First-principles data

- Hg2CdTe2S in Cmc2_1: r2SCAN+rVV10 magnitude of CQ(S) 3.14 MHz, max. NQR freq. (S) 1.80 MHz
- Mg3N2 in Pn-3m: the RPA on formation and cohesion (on r2SCAN's orbitals) RPA-calculated E_form -0.49 eV per atom, cohesive energy E_coh from ACFDT-RPA 3.22 eV per atom [observed: Mg3N2 (Ia-3): cohesive energy = 442.96 kcal/mol, or 3.8417 eV per atom (enthalpy of atomisation at 298.15 K); Mg3N2 (cubic, Ia-3): formation enthalpy = -461 kJ/mol]